Simulation summary

Formula  Space group  System  Functional  Remark  Result  experimental value
BaMg2Au  Cmcm  -  DFT (r2SCAN)  -  K_0 32 GPa  -
LiAg3Ru2O6  C2/m  -  DFT (r2SCAN)  -  absorptive part of the interband relative permittivity at 0.5 eV 12; absorptive part of the interband relative permittivity at 0.75 eV 7.5; absorptive part of the interband relative permittivity at 1 eV 7.5; absorptive part of the interband relative permittivity at 1.25 eV 3.6; absorptive part of the interband relative permittivity at 1.5 eV 0.70; absorptive part of the interband relative permittivity at 2 eV 5.2  -
Al2O3  P21/c  (010) surface, 18.0 Å film  DFT (r2SCAN)  -  calculated E_gap 3.85 eV  bulk Al2O3 (phase not stated): band gap 8.7 eV (approximate value)
Ba2PtZrO6  No. 225  La dopant on a Ba site  DD-RSH-CAM  further charges may be stable  (1+/0) defect level above the top of the valence band 3.26 eV; (1+/0) defect level below the bottom of the conduction band 1.03 eV  -
RbTaO3  No. 160  -  DFT (r2SCAN)  -  net magnetization 0.00 Bohr magnetons per atom  -
Na4ScSbO6  No. 5  -  DFT (r2SCAN)  -  elastic stiffness C11 214 GPa; elastic stiffness C12 63.3 GPa; elastic stiffness C13 31.7 GPa; elastic stiffness C22 217 GPa; elastic stiffness C23 29.0 GPa; elastic stiffness C33 163 GPa  -
1T-TiSe2  P-3m1  -  DFT (PBEsol)  -  formation energy from the elements -1.14 eV per atom  -
BiSc2Se5  P-1  -  r²SCAN+rVV10  -  average volume per atom 26.0 Å^3/atom  -
Na4Ag2BiAs  No. 38  -  DFT (r2SCAN)  -  distance between the nearest silver and arsenic atoms 2.55 Å; distance between the nearest silver and bismuth atoms 2.78 Å; distance between the nearest sodium and arsenic atoms 3.11 Å; nearest-neighbour spacing d(Na–Na) 3.13 Å  -
La2VAlO6  No. 123  -  DFT (r2SCAN)  -  average volume per atom 11.4 Å^3/atom  -
Nb2NiIr  No. 123  -  DFT (r2SCAN)  -  C_abs/V of a small sphere in water (400–700 nm) 10 μm²/μm³; C_abs/V of a small sphere in water (700–1350 nm) 4.0 μm²/μm³  -
Ra4CaCu2O6(CO3)  No. 38  -  DFT (r2SCAN)  -  splitting of the top two valence bands 0.02 eV  -